PBEsol gives CaNi3CuB (calcium nickel copper boride) (space group P6/mmm, no. 191) a unit cell volume (12 atoms) of 148.1 Å³.

r2SCAN+rVV10 gives CoGeMoSe6 (space group Pnma, no. 62) a unit-cell volume (Z = 4) of 744.1 Å³.

PET-OMat-S (machine-learned potential) gives Ag2GaBSSe3 (space group P1, no. 1) a unit cell volume (8 atoms) of 173.6 Å³ and a volume per atom of 21.70 Å³.

r2SCAN+rVV10 predicts that Na3AgCu2O6 (sodium silver copper oxide) (space group C2/m, no. 12) has a cell volume of 280.3 Å³, a number of atoms in the cell of 24 and a volume per atom of 11.68 Å³.

r²SCAN predicts that Hf2WC3 (hafnium tungsten carbide) (space group P6_3/mmc, no. 194) has a unit cell volume (Z = 2) of 139.0 Å³.

r2SCAN+rVV10 gives Na3Y4Ir2I6 (space group Pm) a cell volume (Z = 1) of 459.3 Å³.

r2SCAN+U gives CuTiO3 (space group Cm) a cell volume V (40 atoms) of 405.2 Å³.

PET-OMat-S (machine-learned potential) predicts that intermetallic MnNiGa4 (space group P4/mmm, no. 123) has a unit cell volume of 89.37 Å³ and a number of atoms in the cell of 6.

PET-OMat-S (machine-learned potential) predicts that Li2Ba2AsBi (space group P-6m2, no. 187) has a volume of the unit cell (6 atoms) of 185.1 Å³.

PET-OMat-S (machine-learned potential) predicts that rock-salt AlSb (space group Fm-3m) has a volume of the conventional unit cell of 190.0 Å³ and a number of formula units Z of 4.

r²SCAN gives Y6SbTe3S2 (space group C2/m, no. 12) a conventional cell volume of 639.0 Å³ and a number of atoms in the cell of 24.

PBEsol predicts that LiSr3IrO6 (lithium strontium iridium oxide) (space group R-3c, no. 167) has a volume of the unit cell (hexagonal axes) of 882.5 Å³ and a number of formula units Z of 6.

vdW-DF-cx gives ordered GaAl0.5In0.5NAs (space group Pm, no. 6) a volume of the conventional unit cell (8 atoms) of 140.9 Å³.

WC predicts that Nb3Mo3PbGe (space group R3) has a unit cell volume (hexagonal axes) of 405.6 Å³ and a number of formula units Z of 3.

rVV10 predicts that C12H4I4Se2S4 (space group P-1, no. 2) (remark: doubtful: the cell isn't fully relaxed) has a cell volume V (Z = 1) of 463.8 Å³.

Stillinger-Weber (force field) predicts that CdHgTe2 (space group P3m1) has a conventional cell volume of 135.4 Å³ and a number of formula units Z of 1.